DFT results

## lead zirconium oxide (R-3)
SevenNet-l3i5 (machine-learned potential) results
unit cell volume (hexagonal axes, Z = 6): 523.7 Å³

## Hf2Zr2O (P-3m1)
DFT (PBEsol) results
cell volume V: 91.03 Å³
number of atoms in the cell: 5

## Cs3Cl4 (I4/mmm)
DFT (PBE) results
unit cell volume (Z = 4): 1394 Å³

## LiZrAsO5 (C2/c)
SevenNet-0 (machine-learned potential) results
unit-cell volume (Z = 4): 448.6 Å³
volume per atom: 14.02 Å³

## SrIn2PbCl6 (R3)
vdW-DF results
cell volume V (hexagonal axes): 1083 Å³
number of atoms in the cell: 30

## TiTaN2 (P-3m1)
r2SCAN meta-GGA results
conventional cell volume (Z = 1): 41.16 Å³

## Ho2Ir5B4 (Fmmm)
r2SCAN+rVV10 results
volume of the unit cell (44 atoms): 597.1 Å³

## Sc3C2Br (P-3m1)
r2SCAN meta-GGA results
unit cell volume: 94.80 Å³
number of atoms in the cell: 6
volume per atom: 15.80 Å³